- SrRu2 (space group Fd-3m): r2SCAN unit-cell volume 465.6 Å³, number of formula units Z 8, volume per atom 19.40 Å³